First-principles data

According to DFT (r2SCAN), NiAs-type PtSb has a SC gap of 0.29 meV, a relative spread of SC gap values of 87 %, a London penetration length of 39 nm, a coherence length ξ of 370 nm, a renormalized Sommerfeld coefficient γ0(1 + λep) of 3.6 mJ/(K² mol of formula units) and a sum of the spin-up and spin-down DOS at the Fermi energy of 0.46 per eV per atom.

According to DFT (r2SCAN), Ba2 Ir1 O4 (space group I4/mmm, tetragonal) ((001) in-plane biaxial strain of +2%) has an average DOS within approximately ±0.2 eV of the Fermi level of 0.558 states/eV per atom, a strain energy of 11.03 meV atom⁻¹ and a ⟨σ∥⟩ (tension positive) of 5.372 GPa.

At the DFT (r2SCAN) level, In2 La8 Rh1 (space group C2/m, monoclinic) shows a real part of the dielectric function at 633 nm of -5.2 and an imaginary permittivity ε″ at 633 nm of 24.

At the DFT (r2SCAN) level, Ag1 Ir1 Sc2 (space group Fm-3m, cubic) shows a real part of the dielectric function at 633 nm of -3.2 and an imaginary permittivity ε″ at 633 nm of 13.